{"compound": "C2Cr4Ge3La2Si", "space_group": "I4mm, tetragonal", "method": "PBEsol+DMFT", "Sommerfeld coefficient γ [mJ/(mol K²)]": 76.72}
{"compound": "Ni2SnAs", "space_group": "Pmmn", "method": "PBEsol+DMFT", "Sommerfeld coefficient γ [mJ/(mol K²)]": 5.512}
{"compound": "WC-type molybdenum mononitride (MoN)", "method": "PBEsol+DMFT", "Sommerfeld coefficient γ [mJ/(mol K²)]": 3.028}
{"compound": "Mn2MoPt", "space_group": "P4/mmm, tetragonal", "system": "at the lattice parameters of CrMn2Pt", "method": "PBEsol+DMFT", "Sommerfeld coefficient γ [mJ/(mol K²)]": 24.236}
{"compound": "Fe2Mg", "space_group": "P6_3/mmc, hexagonal", "method": "PBEsol+DMFT", "Sommerfeld coefficient γ [mJ/(mol K²)]": 66.75}
{"compound": "Li2Cu3Ni3", "space_group": "Fmmm", "method": "PBEsol+DMFT", "Sommerfeld coefficient γ [mJ/(mol K²)]": 20.944}
{"compound": "Ca2La2Ru", "space_group": "P4/mmm, tetragonal", "method": "PBEsol+DMFT", "Sommerfeld coefficient γ [mJ/(mol K²)]": 10.405}
{"compound": "Ir7Ni2", "space_group": "P-31m", "method": "PBEsol+DMFT", "Sommerfeld coefficient γ [mJ/(mol K²)]": 27.288}
{"compound": "Co5Zr", "space_group": "P6/mmm, hexagonal", "method": "PBEsol+DMFT", "Sommerfeld coefficient γ [mJ/(mol K²)]": 62.46}
{"compound": "WMo2Co2", "space_group": "I4mm", "method": "PBEsol+DMFT", "Sommerfeld coefficient γ [mJ/(mol K²)]": 20.725}
{"compound": "CCoLa", "space_group": "P2_1/c, monoclinic", "method": "PBEsol+DMFT", "Sommerfeld coefficient γ [mJ/(mol K²)]": 2.409}
{"compound": "Co2CuRu3", "space_group": "Amm2, orthorhombic", "method": "PBEsol+DMFT", "Sommerfeld coefficient γ [mJ/(mol K²)]": 38.136}